First-principles data

[PET-OMAD-S (machine-learned potential)] In3P2Sb (space group #22): unit cell volume = 677.3 Å³, number of atoms in the cell = 24
[GFN1-xTB (tight binding)] gallium(III) arsenide: unit cell volume (8 atoms) = 192.6 Å³, volume per atom = 24.07 Å³
[r²SCAN+rVV10] GeLa6Sb2Te3 (space group #12): unit cell volume = 809.5 Å³, number of atoms in the cell = 24
[r²SCAN+rVV10] B2CaKPt6 (space group #191): unit cell volume (10 atoms) = 153.9 Å³, volume per atom = 15.39 Å³